First-principles data

We ran DFT (PBEsol) on a neutral In interstitial in PdNiIn4 (No. 69) (24-atom cell, from the pure elements) and found that its formation energy E_f is 1.61 eV.
When LaPdIn (P-6m2) is calculated with PET-OMAD-S (machine-learned potential) (remark: doubtful: it relaxed to a cell whose proportions differ from the given one's by over 8%), the E_f is -0.72 eV atom⁻¹.
When RbAgCdS2 (No. 67) is calculated with r2SCAN+rVV10 shifted to the HSE06 gap, the refractive index n (λ → ∞) is 2.21, the high-frequency dielectric constant is 4.89, the optical constant n at 589 nm is 2.32, the long-wavelength refractive-index anisotropy is 0.018, the birefringence (λ = 589 nm) is 0.036 and the ν_d is 14.
We ran r2SCAN with HSE06 band edges on a substitutional O impurity at the S site in ZnS (No. 156) (site 1a at 0 0 0.34, in the growth that favours it most) and found that its defect formation energy at mid-gap is 0.62 eV.
When NpC (No. 166) is calculated with DFT (r2SCAN), the net magnetization is 1.51 Bohr magnetons per atom. In the lab, NpC (NaCl type, Fm-3m) shows a saturation moment per atom of 1.1 μB (extrapolated to 0 K).
When BaAgInSn2 (No. 107) is calculated with DFT (r2SCAN), the 450 nm reflectance is 53 %, the 550 nm reflectance is 54 %, the 633 nm reflectance is 55 % and the 650 nm reflectance is 56 %.
We ran DFT (r2SCAN) on the SmCu4Ag(100) surface (No. 216) (a half-occupied layer of Cu termination above Ag) and found that its electron work function is 4.14 eV.
When AcNi3Cu2 (P6/mmm) is calculated with DFT (r2SCAN), the electronic density of states N(E_F) with SO coupling is 0.56 per eV per atom.
When Ru(0001) in contact with brookite-structured TiO2(001) is calculated with r2SCAN+rVV10 with HSE06 band edges, the electron Schottky barrier is 0.82 eV. Experimentally, Ru on TiO2 (rutile) has a Schottky barrier for electrons of 0 eV (n-type, in hydrogen atmosphere).
When TbNi4As2 (P42/mnm) is calculated with DFT (r2SCAN) (remark: metallic, and in good metals electrons carry most of the heat), the bulk modulus divided by modulus of rigidity is 2.31, the speed of longitudinal sound waves is 5.23 km/s, the transverse elastic wave velocity v_t is 2.74 km/s, the mean sound velocity v_m is 3.07 km/s, the θ_Debye is 380 K and the minimum lattice thermal conductivity κ_min is 1.0 W/(m K).
When MgTiPd2Bi2 (No. 122) is calculated with DFT (r2SCAN), the shear modulus μ is 35.0 GPa, the Young's modulus is 93.7 GPa, the Poisson's ratio (μ) is 0.34, the ρ is 9.00 g/cm3, the incompressibility K is 95.6 GPa and the elastic anisotropy (universal index) is 0.18.
We ran DFT (r2SCAN) on Zr5As3S (No. 193) and found that its interband ε_2 at 3 eV is 9.6 and its interband ε_2 at 5 eV is 12.
When ZrCo3B (No. 221) is calculated with GAM, the lowest optical-branch frequency at the BZ center (negative for an imaginary mode) is 137.1 cm-1.
We ran HISS on Zr3SiSe (No. 63) (+0.8% biaxial strain in the (001) plane) and found that its density of states within about 0.2 eV of the Fermi energy is 0.259 states/eV per atom, its ΔE vs. the undeformed cell is 1.601 meV/atom and its average of the two in-plane principal stresses (tension taken as positive) is 1.465 GPa.
When a-Se-Sb-Ge (34 at.% Sb and 17 at.% Ge, balance Se) is calculated with r2SCAN+rVV10 (remark: a learned potential made the glass), the mass density is 5.18 g/cm3.
We ran r2SCAN+rVV10 on C16H16CuN2S4 (No. 14) and found that its electron effective mass m* is 16.00 m_0.
We ran DFT (r2SCAN) on Cu3NbSe3S (No. 160) (at 300 K) and found that its cutoff frequency for 50% of the phonon heat transport in 100 nm grains is 49 cm-1 and its cutoff frequency for 90% of the phonon heat transport in 100 nm grains is 74 cm-1.
We ran DFT (r2SCAN) on NbPd2Au (No. 6) and found that its bare plasma frequency ω_pl is 3.97 eV, its RMS Fermi velocity is 4.07 ×10⁵ m/s, its ρλ is 14.1 ×10⁻¹⁶ Ω m², its min. plasma freq. is 2.68 eV, its Drude plasma energy (maximum over directions) is 5.73 eV and its ρλ along the most favorable axis is 6.88 ×10⁻¹⁶ Ω m².
We ran DFT (r2SCAN) on Ni2IrInB (P4/mmm) and found that its ρλ along the worst axis is 15.9 ×10⁻¹⁶ Ω m².
We ran r2SCAN with HSE06 band edges on a Cu-on-Cd antisite defect in Cu2CdSnS4 (No. 31) (in the growth that favours it most) and found that its defect formation energy at mid-gap is 0.36 eV.
We ran r2SCAN+rVV10 on Rb6MgS4 (No. 186) and found that its m_h* (ab plane) is 2.2 m_0 and its hole effective mass along the c axis is 3.0 m_0.
When Sr2Au3Ag4 (No. 69) (-1.5% uniaxial strain along [001]) is calculated with r2SCAN+SOC, the density of states within about 0.2 eV of the Fermi energy is 0.337 states/eV per atom.
We ran DFT (PBEsol) on CuAu2AsS4 (No. 121) and found that its density of states within about 0.2 eV of the Fermi energy is 0.401 states/eV per atom.
When La2Y2In2O (No. 139) is calculated with MACE-MPA-0 (machine-learned potential), the cell volume per atom is 27.0 Å^3/atom.